When trigonal palladium cobalt platinum germanide (PdCo2PtGe2) (P3m1) is calculated with r2SCAN+rVV10, the volume of the unit cell (6 atoms) is 80.50 Å³ and the volume per atom is 13.42 Å³. We ran r²SCAN on orthorhombic lithium beryllium sulfide (Li2BeS2) (Ibam) and found that its volume of the unit cell is 295.0 Å³ and its number of formula units Z is 4. When Zr2IrSn (Fm-3m) is calculated with r²SCAN, the volume of the unit cell (16 atoms) is 320.3 Å³. We ran r2SCAN+rVV10 on monoclinic barium radium palladium oxide (BaRaPdO3) (C2/c) and found that its volume of the unit cell is 430.1 Å³, its number of atoms in the cell is 24 and its volume per atom is 17.92 Å³. We ran r2SCAN+rVV10 on orthorhombic Cu2SO4 (Fddd) and found that its volume of the unit cell (56 atoms) is 679.3 Å³ and its volume per atom is 12.13 Å³. We ran r²SCAN on monoclinic barium yttrium nitride (Ba3YN3) (C2/m) and found that its volume of the unit cell is 3194 Å³ and its number of atoms in the cell is 112. When ceria (CeO2) (Fm-3m) is calculated with r2SCAN+SOC, the volume of the unit cell is 160.7 Å³ and the number of atoms in the cell is 12. We ran GGA-PBEsol on trigonal Zn6STe5 (P3m1) and found that its volume of the unit cell is 317.7 Å³, its number of atoms in the cell is 12 and its volume per atom is 26.47 Å³. When rhombohedral H2SiO2 (R-3m) is calculated with r²SCAN, the volume of the unit cell (hexagonal axes) is 2369 Å³ and the number of formula units Z is 36. When monoclinic palladium nickel germanide (PdNiGe2) (P2_1/m) is calculated with BEEF-vdW, the volume of the unit cell is 123.8 Å³ and the number of formula units Z is 2. We ran GGA-PBEsol on ZnIn2Se4 (I-4) and found that its volume of the unit cell is 378.8 Å³ and its number of atoms in the cell is 14. We ran SOGGA on cubic Ti-Rh-Cu compound TiRhCu4 (F-43m) and found that its volume of the unit cell is 293.9 Å³ and its number of atoms in the cell is 24.